HSE06 run on m-hafnium dioxide, S replacing O adjacent to Si replacing Hf (remark: a level of S_O–Si_Hf may be missing) finished: binding energy E_b for E_F = E_v + E_g/2 (isolated defects minus complex) = 2.07 eV, binding energy E_b for neutral pair from neutral constituents (isolated defects minus complex) = 2.07 eV